Compound, Symmetry, Method, Double refraction at 193 nm calculated from HSE06 hybrid-functional bands, HSE06 refractive index at 193 nm
Gd2H4S, "R-3m, rhombohedral", hybrid DFT (HSE06), 0.268, 2.56